NbV2Ru (Fm-3m) was studied in r2SCAN, where its unit cell volume equals 228.0 Å³, its number of atoms in the cell equals 16 and its volume per atom equals 14.25 Å³.

monoclinic ScGaO3 (C2/m) was studied in HSE06, where its unit cell volume equals 235.8 Å³ and its number of atoms in the cell equals 20.

monoclinic Ga4PN2Sb (Pm) was studied in HSE06, where its unit cell volume (Z = 1) equals 133.1 Å³.

tetragonal AuCu2PSe4 (I-42m) was studied in WC, where its unit cell volume (Z = 2) equals 341.7 Å³.

Within r2SCAN+rVV10, monoclinic NaSrInAs2 (C2/m) is found to have a unit cell volume (20 atoms) of 575.0 Å³.

Within rev-vdW-DF2, tetragonal ordered MgSe0.5Te0.5 (P4/mmm) is found to have a unit cell volume (4 atoms) of 97.77 Å³.

cubic GdY3Ni4Sb4 (P-43m) was studied in MACE-MPA-0 (machine-learned potential), where its unit cell volume (Z = 1) equals 260.5 Å³.

Within PBEsol+U, LaEuPo2 (P4/mmm) is found to have a unit cell volume (4 atoms) of 142.2 Å³ and a volume per atom of 35.55 Å³.

Within rev-vdW-DF2, rhombohedral BiInSb2Te6 (R3m) is found to have a unit cell volume (hexagonal axes, 30 atoms) of 983.1 Å³.

HfZrCu2Ga2 (P-3m1) was studied in PBEsol, where its unit cell volume equals 95.48 Å³ and its number of formula units Z equals 1.

Within r2SCAN, rhombohedral Y16Hf15GeO56 (R-3m) is found to have a unit cell volume (hexagonal axes, Z = 3) of 3398 Å³ and a volume per atom of 12.87 Å³.

Within PBEsol, orthorhombic ZrVCN (Pmma) is found to have a unit cell volume (Z = 2) of 84.18 Å³ and a volume per atom of 10.52 Å³.